DFT results

Formula, Symmetry, Functional, Remark, Result
orthorhombic tridymite (SiO2), C2221, MACE-MPA-0 (machine-learned potential), -, cell volume 378.9 Å³; number of formula units Z 8
Hf₄Fe₄Ir₂Rh₂Al₃In, Fmm2, DFT (PBEsol), -, unit cell volume 932.2 Å³; number of formula units Z 4; volume per atom 14.57 Å³
ZnCd₃Te₄, R3m, SevenNet-0 (machine-learned potential), -, "unit cell volume (hexagonal axes, 24 atoms) 831.5 Å³"
Hf₄FeCu₃, P4/mmm, r2SCAN meta-GGA, -, unit cell volume 131.9 Å³; number of atoms in the cell 8
Cs₂LiFeCl₆, Fm-3m, SevenNet-l3i5 (machine-learned potential), not the ground state, volume of the conventional unit cell 1088 Å³; number of formula units Z 4; volume per atom 27.20 Å³
SnGe₅Si₂, Cmm2, PET-OMat-S (machine-learned potential), -, unit cell volume 390.0 Å³; number of atoms in the cell 16; volume per atom 24.38 Å³
B2 TiRu, -, r2SCAN meta-GGA, -, unit-cell volume 28.93 Å³; number of formula units Z 1
Cu₃Ga₃Sn₂, P4mm, PET-OMAD-S (machine-learned potential), -, unit cell volume (Z = 1) 136.0 Å³
4H-zinc sulfide, -, DFT (PBEsol), -, unit cell volume (Z = 4) 153.9 Å³
C₉H₅N, P-1, r2SCAN+D3(BJ), -, cell volume 324.9 Å³; number of atoms in the cell 30; volume per atom 10.83 Å³
MoCoGe, Pnma, r2SCAN meta-GGA, -, cell volume (Z = 4) 158.4 Å³
RbBa₂Ta₃O₁₀, P4/mmm, r2SCANh, -, volume of the conventional unit cell (16 atoms) 244.6 Å³
B1 cadmium telluride, -, PET-MAD-S 1.6 (machine-learned potential), -, cell volume V (8 atoms) 225.8 Å³; volume per atom 28.23 Å³
CuAuGeSe3, P4/nmm, r2SCAN+rVV10, -, cell volume V (12 atoms) 247.4 Å³
BaTiSe₂S, Cmc2₁, r2SCAN+rVV10, -, unit cell volume 497.6 Å³; number of formula units Z 4
xenotime terbium phosphate, -, "r2SCAN, at 300 K with vibrations", -, volume of the conventional unit cell (24 atoms) 292.1 Å³
Cu₇Ag, Fm-3m, r2SCAN meta-GGA, -, unit cell volume (Z = 4) 391.5 Å³; volume per atom 12.24 Å³
CdMn₃S₄, Pmn2₁, r2SCAN meta-GGA, -, unit cell volume (16 atoms) 358.7 Å³
MnPt₂Co, P3m1, DFT (PBEsol), not the ground state, cell volume (4 atoms) 54.41 Å³
rutile germanium dioxide, -, DFT-LDA, -, unit cell volume (6 atoms) 55.17 Å³; volume per atom 9.195 Å³
WMo₄Ge₁₀, Fmmm, SevenNet-l3i5 (machine-learned potential), -, unit-cell volume 925.0 Å³; number of formula units Z 4
In₄PAsSb₂, P3m1, DFT (PBEsol), -, volume of the conventional unit cell 245.0 Å³; number of atoms in the cell 8
Na₆MgSe₃S, P6₃mc, r2SCAN+rVV10, -, unit cell volume (22 atoms) 528.9 Å³
TaGeSi, I4mm, TPSS, -, cell volume V (Z = 2) 90.69 Å³
B₅P₃AsSb, R3m, HSE06 hybrid DFT, -, unit cell volume (hexagonal axes) 395.6 Å³; number of formula units Z 3
Rb₂CrI₂Cl₂, Cmce, r2SCAN+U+rVV10, -, unit cell volume (Z = 4) 934.4 Å³
zirconium monotelluride (ZrTe), P6₃mc, HSE06 hybrid DFT, -, cell volume V 112.1 Å³; number of atoms in the cell 4; volume per atom 28.02 Å³
CrFe5Ir2N2, I4/mmm, r2SCAN meta-GGA, "doubtful: the cells may be in different spin or electronic states, so their differences needn't come from the stated change", cell volume (Z = 2) 227.1 Å³
MoRuSi, Pnma, DFT (PBEsol), -, volume of the unit cell (12 atoms) 165.3 Å³
cubic Laves phase LuAl2, Fd-3m, r2SCAN meta-GGA, -, unit cell volume (24 atoms) 456.9 Å³
Rb3K2AgO2Te, P-4m2, HSE06 hybrid DFT, -, volume of the unit cell (9 atoms) 296.6 Å³
Y₄LuP₅, I4/m, DFT (PBEsol), -, cell volume V 432.8 Å³; number of formula units Z 2; volume per atom 21.64 Å³